[r²SCAN] LaGeSi (P6_3/mmc): volume of the unit cell = 138.4 Å³, number of formula units Z = 2, volume per atom = 23.06 Å³